| Compound | Space group | System | Functional | Remark | Result |
|---|---|---|---|---|---|
| BaAg₂MnV₂O₈ | P-3 | - | r2SCAN+U | has imaginary modes | frequency of the most unstable phonon mode -24 1/cm; high-frequency edge of the phonon DOS 930 1/cm; highest LO phonon frequency at Γ 922 1/cm |
| (101)-oriented BaLaCuS₃ surface | Pnma | terminated by S over S, from the bulk band edges | DFT-r2SCAN | - | surface electron affinity 3.78 eV |